With rVV10, we obtain for HfSnS2Te2 in P3m1 a lowest optical phonon at the zone centre (negative if imaginary) of 19.13 cm⁻¹.

With DFT-PBEsol, we obtain for Mg5ZnO6 in P-3m1 a lowest optical phonon at the zone centre (negative if imaginary) of 102.4 cm⁻¹, a mean lattice thermal conductivity at 300 K of 14.41 W/(m K), a lattice thermal conductivity across the c axis at 300 K of 17.46 W/(m K), a lattice thermal conductivity along the c axis at 300 K of 8.324 W/(m K) and a mean lattice thermal conductivity at 300 K with a single isotope of each element of 15.20 W/(m K).

Calculations on BaSrCuAg in F-43m with DFT-HSE06 yield a lowest optical phonon at the zone centre (negative if imaginary) of 51.96 cm⁻¹.

Calculations on CuNb2S5O in P1 ([010] axis strained by +4.5%, remaining dimensions unchanged) with DFT-r2SCAN yield a lowest optical phonon at the zone centre (negative if imaginary) of 87.37 cm⁻¹.

Calculations on zinc tungstate in P2/c (-1% [010] uniaxial strain) with DFT-PBEsol yield a lowest optical phonon at the zone centre (negative if imaginary) of 88.63 cm⁻¹.

With MACE-MPA-0 (machine-learned potential), we obtain for 4H-elemental silver in P6_3/mmc ([11-20] axis strained by +2.4%, remaining dimensions unchanged) a lowest optical phonon at the zone centre (negative if imaginary) of 43.52 cm⁻¹.

Calculations on Ga4Al2As3P3 in P3m1 with DFT-PBEsol yield a lowest optical phonon at the zone centre (negative if imaginary) of 42.08 cm⁻¹.

With DFT-r2SCAN, we obtain for Pb2Cd2S3Se in R-3m (under +2.4% shear between [1-100] and [0001]) a lowest optical phonon at the zone centre (negative if imaginary) of 43.13 cm⁻¹.

With SOGGA, we obtain for Sr2CaSe3 in P-3m1 a lowest optical phonon at the zone centre (negative if imaginary) of 81.29 cm⁻¹, a mean electronic relative permittivity of 5.664, a long-wavelength refractive index (mean over directions) of 2.380 and a birefringence (extraordinary less ordinary index) of 0.004.

With HSE06+D3(BJ), we obtain for C2ClNO in P-1 (at 3 GPa) a lowest optical phonon at the zone centre (negative if imaginary) of 86.29 cm⁻¹.

With DFT-r2SCAN, we obtain for In4GaP2Sb3 in R3m (at the lattice parameters of In4GaAs2Sb3) a lowest optical phonon at the zone centre (negative if imaginary) of 29.44 cm⁻¹.

Calculations on ReFeB2 in Amm2 (at the lattice parameters of MnFeB2) with DFT-r2SCAN yield a lowest optical phonon at the zone centre (negative if imaginary) of 204.1 cm⁻¹.

With DFT-r2SCAN, we obtain for CsIrSe2 in P6_3/mmc (at the lattice parameters of CsIrS2) a lowest optical phonon at the zone centre (negative if imaginary) of 42.43 cm⁻¹, a mean electronic relative permittivity of 9.457 and a long-wavelength refractive index (mean over directions) of 3.075.

Calculations on In2Ga3BP6 in Pmm2 with GFN1-xTB (tight binding) yield a lowest optical phonon at the zone centre (negative if imaginary) of 42.71 cm⁻¹.

With DFT-HSE06, we obtain for GaAl3AsSb3 in Amm2 (at 2 GPa) a lowest optical phonon at the zone centre (negative if imaginary) of 48.86 cm⁻¹.

Calculations on Ni3Al in Fm-3m with AM05 yield a lowest optical phonon at the zone centre (negative if imaginary) of 210.3 cm⁻¹.

Calculations on LuAlTa2O8 in Imm2 with PET-OMat-S (machine-learned potential) yield a lowest optical phonon at the zone centre (negative if imaginary) of 40.76 cm⁻¹.

With PET-OMAD-S (machine-learned potential), we obtain for RuB in P-6m2 a lowest optical phonon at the zone centre (negative if imaginary) of 567.5 cm⁻¹.

With rVV10, we obtain for AsSeI in P2_1/m a lowest optical phonon at the zone centre (negative if imaginary) of 49.97 cm⁻¹.

With DFT-PBEsol, we obtain for BaIn2Ga2 in I4/mmm (under 2 GPa pressure) a lowest optical phonon at the zone centre (negative if imaginary) of 49.83 cm⁻¹.

Calculations on InGa2P2Sb in Imm2 (-2.25% [010] uniaxial strain) with DFT-HSE06 yield a lowest optical phonon at the zone centre (negative if imaginary) of 52.68 cm⁻¹.

Calculations on HfPdCuGa in F-43m with MACE-MPA-0 (machine-learned potential) yield a lowest optical phonon at the zone centre (negative if imaginary) of 107.0 cm⁻¹.

Calculations on Ni2Ga2Sn in P-3m1 with DFT-PBEsol yield a lowest optical phonon at the zone centre (negative if imaginary) of 92.52 cm⁻¹.

With DFT-r2SCAN, we obtain for TaTi2Mo5 in I4/mmm a lowest optical phonon at the zone centre (negative if imaginary) of 126.1 cm⁻¹.